Calculated properties

compound & symmetry & functional & remark & result \\
\hline
Ca3GeO & Pnma & HSE06 + spin-orbit coupling & - & undoped conductivity over relaxation time (a, 300 K) 4.2e-06 ×10¹⁸ per Ω m s; undoped conductivity over relaxation time (a, 600 K) 0.0075 ×10¹⁸ per Ω m s; undoped conductivity over relaxation time (a, 900 K) 0.12 ×10¹⁸ per Ω m s; undoped conductivity over relaxation time (b, 900 K) 0.12 ×10¹⁸ per Ω m s \\
marcasite-type iron diphosphide & Pnnm, no. 58 & r2SCAN + spin-orbit coupling & The undoped crystal's own electrons and holes change the coefficient by 10 μV/K or more up to 10¹⁹ per cm³ at 600 K and up to 10²⁰ at 900 K, and the second set's often at heavier doping and lower temperature too. Those values, of which some even have their sign reversed, hang on the gap, and on giving electrons and holes the same relaxation time. r2SCAN usually makes a gap too narrow. HSE06 gives these bands a gap of 1.54 eV & undoped conductivity over relaxation time (600 K) 0.028 ×10¹⁸ per Ω m s; undoped conductivity over relaxation time (900 K) 0.45 ×10¹⁸ per Ω m s \\
Ge4TeSe3 & R3m & HSE06 + spin-orbit coupling & - & undoped conductivity over relaxation time (300 K) 0.028 ×10¹⁸ per Ω m s; undoped conductivity over relaxation time (600 K) 0.57 ×10¹⁸ per Ω m s; undoped conductivity over relaxation time (900 K) 2.1 ×10¹⁸ per Ω m s \\
As3BiS6 & P21/m, no. 11 & HSE06 + spin-orbit coupling & - & undoped conductivity over relaxation time (best conducting, 600 K) 0.00011 ×10¹⁸ per Ω m s; undoped conductivity over relaxation time (best conducting, 900 K) 0.010 ×10¹⁸ per Ω m s; undoped conductivity over relaxation time (second, 600 K) 3.2e-05 ×10¹⁸ per Ω m s; undoped conductivity over relaxation time (second, 900 K) 0.0025 ×10¹⁸ per Ω m s; undoped conductivity over relaxation time (third, 600 K) 1.3e-05 ×10¹⁸ per Ω m s; undoped conductivity over relaxation time (third, 900 K) 0.0011 ×10¹⁸ per Ω m s \\
alphaII-vanadium oxyphosphate & - & r2SCAN + spin-orbit coupling & - & undoped conductivity over relaxation time (900 K) 0.00012 ×10¹⁸ per Ω m s \\
CaZnPb & P63mc & r2SCAN + spin-orbit coupling & The undoped crystal's own electrons and holes change the coefficient by 10 μV/K or more up to 10²⁰ per cm³ at 300 K, up to 10²⁰ at 600 K and up to 10²¹ at 900 K, and the second set's often at heavier doping and lower temperature too. Those values, of which some even have their sign reversed, hang on the overlap, and on giving electrons and holes the same relaxation time. r2SCAN can close a real gap. HSE06 gives these bands no gap & undoped conductivity over relaxation time (300 K) 57 ×10¹⁸ per Ω m s; undoped conductivity over relaxation time (600 K) 58 ×10¹⁸ per Ω m s; undoped conductivity over relaxation time (900 K) 62 ×10¹⁸ per Ω m s \\
barium magnesium copper antimonide Ba3Mg2Cu2Sb4 & P-3m1, no. 164 & r2SCAN + spin-orbit coupling & The undoped crystal's own electrons and holes change the coefficient by 10 μV/K or more up to 10¹⁹ per cm³ at 600 K and up to 10¹⁹ at 900 K, and the second set's often at heavier doping and lower temperature too. Those values hang on the gap, and on giving electrons and holes the same relaxation time. r2SCAN usually makes a gap too narrow. HSE06 gives these bands a gap of 0.56 eV & undoped conductivity over relaxation time (300 K) 0.011 ×10¹⁸ per Ω m s; undoped conductivity over relaxation time (600 K) 0.41 ×10¹⁸ per Ω m s; undoped conductivity over relaxation time (900 K) 1.6 ×10¹⁸ per Ω m s \\
La2O5S2Ti2 & I4/mmm, no. 139 & r2SCAN + spin-orbit coupling & The undoped crystal's own electrons and holes change the coefficient by 10 μV/K or more up to 10¹⁸ per cm³ at 900 K, and the second set's often at heavier doping and lower temperature too. Those values hang on the gap, and on giving electrons and holes the same relaxation time. r2SCAN usually makes a gap too narrow. HSE06 gives these bands a gap of 1.98 eV & undoped conductivity over relaxation time (600 K) 8.5e-05 ×10¹⁸ per Ω m s; undoped conductivity over relaxation time (900 K) 0.0065 ×10¹⁸ per Ω m s \\
strontium telluride SrTe2 & I4/mcm, no. 140 & r2SCAN + spin-orbit coupling & The undoped crystal's own electrons and holes change the coefficient by 10 μV/K or more up to 10¹⁸ per cm³ at 600 K and up to 10¹⁹ at 900 K, and the second set's often at heavier doping and lower temperature too. Those values, of which some even have their sign reversed, hang on the gap, and on giving electrons and holes the same relaxation time. r2SCAN usually makes a gap too narrow. HSE06 gives these bands a gap of 0.84 eV & undoped conductivity over relaxation time (a, 300 K) 0.00035 ×10¹⁸ per Ω m s; undoped conductivity over relaxation time (a, 600 K) 0.12 ×10¹⁸ per Ω m s; undoped conductivity over relaxation time (a, 900 K) 1.1 ×10¹⁸ per Ω m s; undoped conductivity over relaxation time (c, 300 K) 5.5e-05 ×10¹⁸ per Ω m s; undoped conductivity over relaxation time (c, 600 K) 0.018 ×10¹⁸ per Ω m s; undoped conductivity over relaxation time (c, 900 K) 0.15 ×10¹⁸ per Ω m s \\
copper gold aluminum telluride CuAuAl2Te4 & I-4, no. 82 & r2SCAN + spin-orbit coupling & - & undoped conductivity over relaxation time (600 K) 3.8e-05 ×10¹⁸ per Ω m s; undoped conductivity over relaxation time (900 K) 0.0033 ×10¹⁸ per Ω m s \\
potassium copper hafnium sulfide KCuHfS3 & Cmcm, no. 63 & r2SCAN + spin-orbit coupling & The undoped crystal's own electrons and holes change the coefficient by 10 μV/K or more up to 10¹⁸ per cm³ at 900 K, and the second set's often at heavier doping and lower temperature too. Those values hang on the gap, and on giving electrons and holes the same relaxation time. r2SCAN usually makes a gap too narrow. HSE06 gives these bands a gap of 1.64 eV & undoped conductivity over relaxation time (600 K) 0.00088 ×10¹⁸ per Ω m s; undoped conductivity over relaxation time (900 K) 0.035 ×10¹⁸ per Ω m s \\
CdCu2S2SiTe2 & Fmm2, no. 42 & r2SCAN + spin-orbit coupling & The undoped crystal's own electrons and holes change the coefficient by 10 μV/K or more up to 10¹⁸ per cm³ at 600 K and up to 10¹⁹ at 900 K, and the second set's often at heavier doping and lower temperature too. Those values, of which some even have their sign reversed, hang on the gap, and on giving electrons and holes the same relaxation time. r2SCAN usually makes a gap too narrow. HSE06 gives these bands a gap of 1.14 eV & undoped conductivity over relaxation time (a, 600 K) 0.021 ×10¹⁸ per Ω m s; undoped conductivity over relaxation time (a, 900 K) 0.34 ×10¹⁸ per Ω m s; undoped conductivity over relaxation time (b, 600 K) 0.0099 ×10¹⁸ per Ω m s; undoped conductivity over relaxation time (b, 900 K) 0.15 ×10¹⁸ per Ω m s; undoped conductivity over relaxation time (c, 600 K) 0.0092 ×10¹⁸ per Ω m s; undoped conductivity over relaxation time (c, 900 K) 0.14 ×10¹⁸ per Ω m s \\
As4Ba3P2Sr3 & P-62m, no. 189 & HSE06 + spin-orbit coupling & - & undoped conductivity over relaxation time (600 K) 0.0010 ×10¹⁸ per Ω m s; undoped conductivity over relaxation time (900 K) 0.033 ×10¹⁸ per Ω m s \\
alpha-Na2S2 & P-62m & r2SCAN + spin-orbit coupling & The undoped crystal's own electrons and holes change the coefficient by 10 μV/K or more up to 10¹⁸ per cm³ at 900 K, and the second set's often at heavier doping and lower temperature too. Those values hang on the gap, and on giving electrons and holes the same relaxation time. r2SCAN usually makes a gap too narrow. HSE06 gives these bands a gap of 1.89 eV & undoped conductivity over relaxation time (600 K) 0.00014 ×10¹⁸ per Ω m s; undoped conductivity over relaxation time (900 K) 0.013 ×10¹⁸ per Ω m s \\
potassium platinum arsenide K2PtAs2 & Cmcm, no. 63 & r2SCAN + spin-orbit coupling & The undoped crystal's own electrons and holes change the coefficient by 10 μV/K or more up to 10¹⁸ per cm³ at 300 K, up to 10²⁰ at 600 K and up to 10²⁰ at 900 K, and the second set's often at heavier doping and lower temperature too. Those values hang on the gap, and on giving electrons and holes the same relaxation time. r2SCAN usually makes a gap too narrow. HSE06 gives these bands a gap of 0.86 eV & undoped conductivity over relaxation time (a, 300 K) 0.026 ×10¹⁸ per Ω m s; undoped conductivity over relaxation time (a, 600 K) 1.6 ×10¹⁸ per Ω m s; undoped conductivity over relaxation time (a, 900 K) 6.7 ×10¹⁸ per Ω m s; undoped conductivity over relaxation time (b, 300 K) 0.0016 ×10¹⁸ per Ω m s; undoped conductivity over relaxation time (b, 600 K) 0.059 ×10¹⁸ per Ω m s; undoped conductivity over relaxation time (b, 900 K) 0.21 ×10¹⁸ per Ω m s \\
β-GeN2Sr2 & - & HSE06 + spin-orbit coupling & - & undoped conductivity over relaxation time (a, 300 K) 7.7 ×10¹⁸ per Ω m s; undoped conductivity over relaxation time (a, 600 K) 16 ×10¹⁸ per Ω m s; undoped conductivity over relaxation time (a, 900 K) 25 ×10¹⁸ per Ω m s; undoped conductivity over relaxation time (b, 300 K) 0.71 ×10¹⁸ per Ω m s; undoped conductivity over relaxation time (b, 600 K) 1.4 ×10¹⁸ per Ω m s; undoped conductivity over relaxation time (b, 900 K) 1.9 ×10¹⁸ per Ω m s \\
Zn5TeSe4 & R3m & r2SCAN + spin-orbit coupling & The undoped crystal's own electrons and holes change the coefficient by 10 μV/K or more up to 10¹⁸ per cm³ at 900 K, and the second set's often at heavier doping and lower temperature too. Those values hang on the gap, and on giving electrons and holes the same relaxation time. r2SCAN usually makes a gap too narrow. HSE06 gives these bands a gap of 1.17 eV & undoped conductivity over relaxation time (600 K) 0.0026 ×10¹⁸ per Ω m s; undoped conductivity over relaxation time (900 K) 0.043 ×10¹⁸ per Ω m s \\
2H β-gallium(II) selenide & - & HSE06 + spin-orbit coupling & - & undoped conductivity over relaxation time (900 K) 8.4e-05 ×10¹⁸ per Ω m s \\
AsTe & P-3m1 & r2SCAN + spin-orbit coupling & The undoped crystal's own electrons and holes change the coefficient by 10 μV/K or more up to 10¹⁹ per cm³ at 300 K, up to 10²⁰ at 600 K and up to 10²⁰ at 900 K, and the second set's often at heavier doping and lower temperature too. Those values, of which some even have their sign reversed, hang on the overlap, and on giving electrons and holes the same relaxation time. r2SCAN can close a real gap & undoped conductivity over relaxation time (a, 300 K) 6.6 ×10¹⁸ per Ω m s; undoped conductivity over relaxation time (a, 600 K) 15 ×10¹⁸ per Ω m s; undoped conductivity over relaxation time (a, 900 K) 23 ×10¹⁸ per Ω m s \\
CuSbSe3Sn & P21/m, no. 11 & HSE06 + spin-orbit coupling & - & undoped conductivity over relaxation time (best conducting, 300 K) 1.9e-05 ×10¹⁸ per Ω m s; undoped conductivity over relaxation time (best conducting, 600 K) 0.034 ×10¹⁸ per Ω m s; undoped conductivity over relaxation time (best conducting, 900 K) 0.54 ×10¹⁸ per Ω m s; undoped conductivity over relaxation time (second, 300 K) 1.7e-05 ×10¹⁸ per Ω m s; undoped conductivity over relaxation time (second, 600 K) 0.031 ×10¹⁸ per Ω m s; undoped conductivity over relaxation time (second, 900 K) 0.44 ×10¹⁸ per Ω m s \\
zirconium titanium nickel antimonide Zr2TiNi4Sb4 & I-42m, no. 121 & r2SCAN + spin-orbit coupling & The undoped crystal's own electrons and holes change the coefficient by 10 μV/K or more up to 10¹⁸ per cm³ at 600 K and up to 10¹⁹ at 900 K, and the second set's often at heavier doping and lower temperature too. Those values, of which some even have their sign reversed, hang on the gap, and on giving electrons and holes the same relaxation time. HSE06 gives these bands a gap of 0.69 eV & undoped conductivity over relaxation time (300 K) 2.2e-05 ×10¹⁸ per Ω m s; undoped conductivity over relaxation time (600 K) 0.025 ×10¹⁸ per Ω m s; undoped conductivity over relaxation time (900 K) 0.35 ×10¹⁸ per Ω m s \\
barium copper selenide BaCu2Se2 & I4/mmm, no. 139 & r2SCAN + spin-orbit coupling & The undoped crystal's own electrons and holes change the coefficient by 10 μV/K or more up to 10¹⁸ per cm³ at 600 K and up to 10¹⁹ at 900 K, and the second set's often at heavier doping and lower temperature too. Those values, of which some even have their sign reversed, hang on the gap, and on giving electrons and holes the same relaxation time. r2SCAN usually makes a gap too narrow. HSE06 gives these bands a gap of 1.16 eV & undoped conductivity over relaxation time (a, 300 K) 1.6e-05 ×10¹⁸ per Ω m s; undoped conductivity over relaxation time (a, 600 K) 0.027 ×10¹⁸ per Ω m s; undoped conductivity over relaxation time (a, 900 K) 0.41 ×10¹⁸ per Ω m s; undoped conductivity over relaxation time (c, 300 K) 3.2e-06 ×10¹⁸ per Ω m s; undoped conductivity over relaxation time (c, 600 K) 0.0038 ×10¹⁸ per Ω m s; undoped conductivity over relaxation time (c, 900 K) 0.050 ×10¹⁸ per Ω m s \\
calcium tin telluride Ca3SnTe4 & P4/mmm, no. 123 & r2SCAN + spin-orbit coupling & The undoped crystal's own electrons and holes change the coefficient by 10 μV/K or more up to 10¹⁸ per cm³ at 900 K, and the second set's often at heavier doping and lower temperature too. Those values hang on the gap, and on giving electrons and holes the same relaxation time. r2SCAN usually makes a gap too narrow. HSE06 gives these bands a gap of 0.86 eV & undoped conductivity over relaxation time (600 K) 0.015 ×10¹⁸ per Ω m s; undoped conductivity over relaxation time (900 K) 0.22 ×10¹⁸ per Ω m s \\
tungsten cobalt boride WCoB & Pnma, no. 62 & r2SCAN + spin-orbit coupling & The undoped crystal's own electrons and holes change the coefficient by 10 μV/K or more up to 10²¹ per cm³ at 300 K, up to 10²¹ at 600 K and up to 10²¹ at 900 K, and the second set's often at heavier doping and lower temperature too. Those values, of which some even have their sign reversed, hang on the overlap, and on giving electrons and holes the same relaxation time. r2SCAN can close a real gap. HSE06 gives these bands no gap & undoped conductivity over relaxation time (c, 300 K) 54 ×10¹⁸ per Ω m s; undoped conductivity over relaxation time (c, 600 K) 55 ×10¹⁸ per Ω m s; undoped conductivity over relaxation time (c, 900 K) 58 ×10¹⁸ per Ω m s \\